DFT results

| formula | symmetry | method | result |
|---|---|---|---|
| B2 RuAl | Pm-3m | RPBE | unit cell volume (2 atoms) 27.56 Å³ |
| monoclinic GaNbSbO5 | C2/c | r2SCAN+rVV10 | unit cell volume 1641 Å³; number of atoms in the cell 128; volume per atom 12.82 Å³ |
| orthorhombic RaGd2CoO5 | Immm | r2SCAN+U | unit cell volume (18 atoms) 261.4 Å³; volume per atom 14.52 Å³ |
| Sr2ZnPBi | Cmc21 | PET-MAD-S 1.6+D3(BJ) (machine-learned potential) | unit cell volume (20 atoms) 566.7 Å³ |
| trigonal TiTaCr | P3m1 | r²SCAN | unit cell volume 1093 Å³; number of atoms in the cell 69; volume per atom 15.84 Å³ |
| MgZnSn2As4 | I-4 | r2SCAN+D3(BJ)-ATM | unit cell volume 418.0 Å³; number of formula units Z 2 |
| Al2MoC2 | P-6m2 | PET-OMAD-S (machine-learned potential) | unit cell volume (Z = 2) 115.8 Å³; volume per atom 11.58 Å³ |
| Ba2GaO3 | C2/m | r²SCAN | unit cell volume (Z = 4) 480.5 Å³ |
| monoclinic BaCuSbTe3 | P21/m | r2SCAN+rVV10 | unit cell volume (12 atoms) 387.5 Å³ |
| CuPt-ordered In2AsSb | - | LDA | unit cell volume (hexagonal axes) 370.4 Å³; number of atoms in the cell 12 |
| CaYTiPt2 | I-4m2 | PBEsol | unit cell volume (10 atoms) 224.2 Å³ |
| tetragonal Al4PBiSb2 | P-4m2 | LDA | unit cell volume 215.2 Å³; number of formula units Z 1; volume per atom 26.91 Å³ |